Within DFT-r2SCAN, Ba12Au5In [Immm] is found to have a barium 5d density of states at the Fermi energy per eV per barium atom of 0.78, a gold 5d density of states at the Fermi energy per eV per gold atom of 0.037, an indium 5s density of states at the Fermi energy per eV per indium atom of 0.012 and an indium 5p density of states at the Fermi energy per eV per indium atom of 0.78. Within DFT-PBEsol, YSc3GaN5 [R3m] is found to have a bulk modulus of 203 GPa. Within DFT-r2SCAN, orthorhombic LaInO3 [Pnma] is found to have a mean La Bader volume of 18.3 Å^3, a mean In Bader volume of 11.3 Å^3 and a mean O Bader volume of 13.6 Å^3. Tl2InVCl6 [P-1] was studied in r2SCAN+U+rVV10, where its zz component of the V electric-field-gradient tensor in its principal axis system equals 7.17 ×10²¹ V/m², its asymmetry parameter η of the V EFG tensor equals 0.34, its magnitude of the V quadrupole coupling constant equals 9.02 MHz and its highest NQR transition frequency for V equals 1.91 MHz. Within DFT-r2SCAN, CaCuGe2O6 [P21/c] (at T = 300 K) is found to have a 100 × F_cubic/F_harmonic at classical thermal displacements of 15, a percentage contribution of four-phonon processes to the scattering of heat-carrying phonons of 9 and a percentage contribution of tunneling to thermal conductivity of 18. Within DFT-r2SCAN, Zr4TiAg [P4/mmm] is found to have a ΔH_f of 0.00 eV/atom. Within DFT-r2SCAN, Ag3BeF5 [I4/mcm] is found to have an elastic constant C11 of 90.6 GPa, an elastic constant C12 of 62.9 GPa, an elastic constant C13 of 63.2 GPa, an elastic constant C33 of 86.3 GPa, an elastic constant C44 of 16.6 GPa and an elastic constant C66 of 12.6 GPa. Within Boltzmann equation in r2SCAN, Cu2GaAlO4 [R-3m] (temperature: 300) is found to have a mean κ_lat at T = 300 K obtained by solving the phonon Boltzmann equation with r2SCAN force constants of 39.27 W/(m·K), a smallest principal value of the lattice thermal conductivity tensor at 300 K calculated with the r²SCAN functional of 27.1 W/(m·K), a ratio of maximum to minimum directional lattice thermal conductivity at 300 K from the Boltzmann transport equation with the r2SCAN functional of 2.35, a mean relative phonon linewidth at 300 K (BTE, r2SCAN) of 1.66 % and a ratio of coherence conductivity κ_c to total lattice thermal conductivity κ_L at 300 K (BTE with the r2SCAN functional) of 0.78 %.